Calculated properties

[a search for hops corrected in HSE06 (with a learned potential, which alone relaxed some or all structures)] CdTiO3 (Pnma), ion: O, by: vacancy, directions: 1 (remark: here with no correction for the supercell's size): O vacancy migration barrier along the lowest-energy path (HSE06) = 0.32 eV